* monoclinic InZn6Cd4LiS12 [P2/m]: r2SCAN+rVV10 total magnetic moment 0.00 μB per formula unit
* B2 nickel(II) oxide: LDA (remark: not the ground state) total magnetic moment 1.91 μB per formula unit
* monoclinic Zr4ScN5 [C2/m]: r²SCAN total magnetic moment 0.00 μB per formula unit
* tetragonal SnAu2Yb6Cs2Sb3 [P4mm]: r2SCAN+rVV10 (remark: the magnetic order is undecided) total magnetic moment 0.23 μB per formula unit
* orthorhombic Al2CoRu2Nb [Pmma]: r²SCAN total magnetic moment 0.22 μB per formula unit
* hexagonal GaBiBa3O3 [P6_3/m]: r²SCAN total magnetic moment 0.00 μB per formula unit
* tetragonal HfBa2Se4 [I4/mmm]: r2SCAN+rVV10 total magnetic moment 0.00 μB per formula unit
* tetragonal MoRb2F4Br2 [I4/mmm]: HSE total magnetic moment 2.00 μB per formula unit
* tetragonal Co8Hf6Sc3 [I4/mmm]: r²SCAN total magnetic moment 6.31 μB per formula unit
* tetragonal GaPt8 [I4/mmm]: r²SCAN total magnetic moment 0.00 μB per formula unit
* Ag2Bi2SeS3 [R-3m]: r²SCAN total magnetic moment 0.00 μB per formula unit
* monoclinic lithium manganese oxide [P2/m]: r2SCAN+U (remark: the magnetic order is undecided) total magnetic moment 7.0 μB per formula unit
* tetragonal Ni3Pd3FeCo [P4mm]: GGA-PBEsol (remark: another spin order may be lower) total magnetic moment 7.73 μB per formula unit
* hexagonal Zn3Eu2Sr2Si5 [P-6m2]: PBE+U (remark: another spin order may be lower) total magnetic moment 14.17 μB per formula unit
* rhombohedral MgK4Cl6 [R-3c]: r2SCAN+rVV10 total magnetic moment 0.00 μB per formula unit
* Zr2TiIn [P4/mmm]: GGA-PBE total magnetic moment 0.00 μB per formula unit
* Ba2O [P4/nmm]: rev-vdW-DF2 total magnetic moment 0.00 μB per formula unit
* tetragonal AuPtPd [P4mm]: GGA-PBE total magnetic moment 0.00 μB per formula unit
* tetragonal GaZr2 [I4/mcm]: vdW-DF-cx total magnetic moment 0.00 μB per formula unit
* rhombohedral NiCo3Mn2Si2 [R3m]: r²SCAN total magnetic moment 11.00 μB per formula unit
* orthorhombic CrS2BiO8 [Aem2]: r²SCAN (remark: another spin order may be lower) total magnetic moment 1.00 μB per formula unit
* trigonal Co3Fe2Mn [P-3m1]: r²SCAN total magnetic moment 14.00 μB per formula unit
* Ba2YNi4O8 [Cmmm]: GGA-PBE (remark: another spin order may be lower) total magnetic moment 1.82 μB per formula unit
* tetragonal KBr2Cl4 [I-42d]: r2SCAN+rVV10 total magnetic moment 0.92 μB per formula unit
* CaMnTe2O8 [C2/m]: r²SCAN (remark: another spin order may be lower) total magnetic moment 3.0 μB per formula unit
* cubic CoRb2Te3O12 [P4_332]: r2SCAN+U (remark: the magnetic order is undecided) total magnetic moment 1.00 μB per formula unit
* AgFe2SnSe6 [P-1]: GGA-PBEsol total magnetic moment 0.00 μB per formula unit
* tetragonal CaSe·2H2O [P4mm]: r2SCAN+rVV10 total magnetic moment 0.00 μB per formula unit
* L12 NiFe3: WC total magnetic moment 5.94 μB per formula unit
* triclinic PtCd15Hg8Se16S8 [P1]: r2SCAN+rVV10 total magnetic moment 0.00 μB per formula unit
* Li2PbMgO4 [I-4m2]: r²SCAN total magnetic moment 0.00 μB per formula unit
* cubic BiBaRbTeO6 [F-43m]: r2SCAN+rVV10 total magnetic moment 0.00 μB per formula unit